Computed values

Formula; Space group; System; Theory; Result
B3 In1 P2 Sb2; R3m; (11-20) surface, 3.7 Å thick layer; r2SCAN meta-GGA; "mean nearest-neighbor separation 2.070 Å; vertical distance between the film's topmost and bottommost nuclei 2.671 Å; shortest interatomic contact 1.861 Å"
Al1 B1 P2; R3m; with the lattice vectors of GaBP2; GGA-PBEsol; "mean nearest-neighbor separation 2.065 Å; mean bond length between the Al site and its 4 nearest neighbours 2.276 Å"